Computed values

Within r²SCAN with HSE06 band edges, O_As in MgAs₄ (P4₁2₁2) (Wyckoff site 8b, x = 0.02, y = 0.9, z = 0.13, growth conditions minimizing the defect formation energy) is found to have a formation energy with Fermi level in mid gap of 3.15 eV.
Within r²SCAN+rVV10 shifted to the HSE06 gap, RbCdScSe₃ (P2₁/m) is found to have a refractive index at long wavelengths of 2.38, an electronic permittivity of 5.66, a refractive index at 589 nm of 2.58, a birefringence at long wavelengths of 0.191, a birefringence at 589 nm of 0.300 and an onset of direct absorption at 1 per μm of 2.90 eV.
InSnTe (R3̄m) was studied in HSE06 + SOC, where its undoped Seebeck coefficient (300 K) equals -142 μV/K, its undoped Seebeck coefficient (600 K) equals -100 μV/K and its undoped Seebeck coefficient (900 K) equals -90 μV/K.
Within r²SCAN+rVV10, Li3Ba2HgSb4 (P-4m2) is found to have a colour CIELAB (L*) of 66, a colour CIELAB (a*) of 1, a colour CIELAB (b*) of -9 and a colour CIELAB (C*) of 10.
Na₂ThP₂ (P3̄m1) was studied in DFT-HSE06, where its calculated least direct gap equals 2.25 eV, its calculated band gap with spin-orbit coupling equals 1.94 eV and its calculated least direct gap with spin-orbit coupling equals 2.20 eV.
Within MACE-MPA-0 (machine-learned potential), AgCuCdSnSe₄ (I4̄) is found to have a formation energy of -0.36 eV per atom.
Within AMSET without the carriers' screening of phonons (r²SCAN's bands fitted to HSE06's, with spin-orbit coupling), CuInHfS₃ (Cmcm) (temperature: 900, bands: hse06, carriers: electrons, doping: 19) is found to have a Seebeck coefficient with 10¹⁹ electrons per cm³ at 900 K by AMSET of -564 μV/K, a peak power factor with electrons at 900 K by AMSET of 17.8 μW/(cm K²), a peak power factor with electrons at 900 K by AMSET along the best axis of 48.9 μW/(cm K²), a ratio of the best axis's peak power factor with electrons at 900 K by AMSET to the worst axis's at that doping of 41.4 and a peak figure of merit with electrons at 900 K for an assumed lattice of 0.99.
The (110) surface plane of Rh₅CoAl₄ (P4/mmm) (d_slab = 6.3 Å) was studied in PBEsol+DMFT, where its largest lasting moment of a d shell in the paramagnet equals 1.878 μB and its largest instantaneous moment of a d shell equals 2.039 μB.